First-principles data

We ran r²SCAN on CeVO4 in P21/c and found that its cell volume V is 286.8 Å³ and its number of atoms in the cell is 24.
When TlMgInCl6 in P312 is calculated with optB88-vdW, the unit cell volume is 256.0 Å³, the number of formula units Z is 1 and the volume per atom is 28.45 Å³.
We ran PBEsol on bismuth antimonate (BiSbO4) in Cmmm and found that its cell volume V is 171.6 Å³, its number of atoms in the cell is 12 and its volume per atom is 14.30 Å³.
When P2S6Br2 in C2 is calculated with r2SCAN+D4, the unit-cell volume is 649.6 Å³ and the number of formula units Z is 2.
When Ca3Zn3In8 in Immm is calculated with r²SCAN, the cell volume V (Z = 2) is 667.5 Å³.
When germanium carbide (GeC) in P42/mnm is calculated with GFN1-xTB (tight binding), the cell volume V (Z = 4) is 104.9 Å³.
We ran r²SCAN on Be5In2S8 in P2/m and found that its cell volume V is 538.5 Å³ and its number of atoms in the cell is 30.
When ordered In0.8Al0.2N in I-4m2 is calculated with r²SCAN, the volume of the conventional unit cell (20 atoms) is 288.4 Å³.
When HfZrN2S in Cm is calculated with MACE-MPA-0+D3(BJ) (machine-learned potential), the volume of the conventional unit cell (30 atoms) is 416.2 Å³ and the volume per atom is 13.87 Å³.
When chalcostibite copper antimony disulfide is calculated with r²SCAN, the volume of the conventional unit cell (16 atoms) is 335.8 Å³.
When InGaSeTe in P-6m2 is calculated with PBE+D3, the unit cell volume is 246.4 Å³, the number of formula units Z is 2 and the volume per atom is 30.80 Å³.
When Ba2Mg(CO3)2(C2O4) in P-1 is calculated with PBE0, the unit cell volume (Z = 1) is 220.7 Å³ and the volume per atom is 12.98 Å³.
When LaGaO3 in Imma is calculated with SevenNet-l3i5 (machine-learned potential), the cell volume is 243.4 Å³ and the number of atoms in the cell is 20.
When Ba3Cd2As4 in C2/m is calculated with PBE, the volume of the conventional unit cell is 553.8 Å³ and the number of formula units Z is 2.
We ran MACE-MPA-0+D3(BJ) (machine-learned potential) on wurtzite zinc(II) oxide and found that its conventional cell volume (Z = 2) is 48.62 Å³.
When NaCa2AsO in P4/mmm is calculated with HSE06, the cell volume V (Z = 1) is 97.58 Å³.
We ran rVV10 on Se2I in C2/m and found that its cell volume is 382.9 Å³, its number of atoms in the cell is 12 and its volume per atom is 31.91 Å³.
We ran SevenNet-0 (machine-learned potential) on NiZrP2 in P4/nmm and found that its unit cell volume is 117.2 Å³ and its number of formula units Z is 2.
When IrTe6Br3 in R-3c is calculated with r2SCAN+D4, the unit cell volume (hexagonal axes) is 1883 Å³ and the number of atoms in the cell is 60.
When cubic cadmium peroxide in Pa-3 is calculated with r²SCAN, the unit cell volume is 150.0 Å³, the number of formula units Z is 4 and the volume per atom is 12.50 Å³.
When Sc3In3Sb2Te4 in P-1 is calculated with PET-OMat-S (machine-learned potential), the unit-cell volume (12 atoms) is 356.4 Å³.
When Ba2PdBi2 in C2/m is calculated with r2SCAN+rVV10, the unit cell volume is 669.0 Å³ and the number of formula units Z is 4.
We ran r²SCAN on BaAg2SiSe3S in Cm and found that its unit cell volume is 407.8 Å³ and its number of atoms in the cell is 16.
When CsBiTe2 in R3m is calculated with r²SCAN, the unit cell volume (hexagonal axes) is 498.6 Å³ and the number of atoms in the cell is 12.